Calculated properties

crystal  symmetry  method  remark  result
MnFeCo  Pnma, orthorhombic  DFT (PBE)  -  unit cell volume (12 atoms) 139.4 Å³
Hf₂WIn  P4/mmm, tetragonal  rSCAN  -  unit cell volume (Z = 1) 79.33 Å³
PbHgSe₂  P4/mmm, tetragonal  DFT (r2SCAN)  -  unit cell volume 216.2 Å³; number of atoms in the cell 8
Ni₂TiO₄  Cmmm, orthorhombic  DFT (r2SCAN)  -  unit cell volume (14 atoms) 144.3 Å³; volume per atom 10.31 Å³
K₂NaAu₃C₆  C2/m, monoclinic  DFT (PBEsol)  -  unit cell volume (Z = 2) 515.4 Å³
GeSn  Pmma  GFN1-xTB (tight binding)  -  unit cell volume 113.2 Å³; number of formula units Z 2
Sn₂Sb₂STe₄  P3̄m1, trigonal  rVV10  -  unit cell volume 288.9 Å³; number of formula units Z 1
MgZnIn  P6̄2m, hexagonal  DFT-LDA  -  unit cell volume (9 atoms) 170.3 Å³; volume per atom 18.92 Å³
SrRu₂GeP  I4mm, tetragonal  optB88-vdW  -  unit cell volume (10 atoms) 187.1 Å³
CrNiP  Pnma, orthorhombic  DFT (PBE)  -  unit cell volume 139.9 Å³; number of atoms in the cell 12
PtAu₅  P6̄2m, hexagonal  DFT (PBEsol)  doubtful  unit cell volume 99.90 Å³; number of formula units Z 1
Zr₂N₂O  P1, triclinic  DFT (PBE)  -  unit cell volume (20 atoms) 260.1 Å³; volume per atom 13.01 Å³